Simulation summary

Formula	Space group	Case	Method	Remark	Result
HfZrO4	Pc	La on Hf's site next to La on Hf's site, an ordered alloy	HSE	La_Hf–La_Hf(-2) can rearrange into a lower defect; La_Hf–La_Hf can rearrange into a lower defect	metastable transition level above valence band (-1/-2) 0.89 eV; metastable transition level below conduction band (-1/-2) 4.69 eV
ZnO	-	Cu atom occupying a Zn lattice site paired with a N atom occupying an O lattice site	HSE	-	metastable transition level above valence band (+2/+1) 0.94 eV; metastable transition level below conduction band (+2/+1) 1.60 eV; metastable transition level above valence band (+1/0) 0.58 eV; metastable transition level below conduction band (+1/0) 1.95 eV
hexagonal La2O3	P-3m1	Sr on La's site next to interstitial H	r²SCAN	-	metastable transition level above valence band (0/-1) 4.19 eV; metastable transition level above valence band (-1/-2) 1.28 eV
monoclinic ZrO2	P21/c	C on O's site next to Ge on Zr's site	HSE	some electrons of C_O–Ge_Zr(-4) may be the host's own	metastable transition level above valence band (-3/-4) 4.63 eV; metastable transition level below conduction band (-3/-4) 0.58 eV
monoclinic HfO2	P21/c	F on O's site next to S on O's site	r²SCAN	F_O–S_O(+5) may not be converged; a level of F_O–S_O may be missing	metastable transition level above valence band (+6/+5) -0.37 eV; metastable transition level above valence band (+5/+4) 0.96 eV
4H-SiC	P63mc	O on C's site next to O on C's site	r²SCAN	O_C–O_C(+4) may not be converged	metastable transition level above valence band (+4/+3) 0.69 eV
zircon-type HfSiO4	-	La atom occupying a Hf lattice site paired with a P atom occupying a Si lattice site	r²SCAN	-	metastable transition level above valence band (0/-1) 5.80 eV; metastable transition level above valence band (-1/-2) 4.33 eV
quartz (SiO2)	P3221, trigonal	B atom occupying a Si lattice site paired with a Mg atom occupying a Si lattice site	HSE	the host may rearrange around B_Si–Mg_Si(+2)	metastable transition level above valence band (+2/+1) 0.40 eV; metastable transition level below conduction band (+2/+1) 7.38 eV